Simulation summary

the study of adsorption in HSE06 (starting from r²SCAN's structures) run on lanthanum copper oxytelluride (102) surface [P4/nmm, #129] finished: adsorption energy of CO by HSE06 = -0.36 eV
the study of adsorption in HSE06 (starting from r²SCAN+rVV10's structures) run on AgGaP₂Se₆ (001) surface [Pbca, #61] finished: adsorption energy of CO by HSE06 = -0.01 eV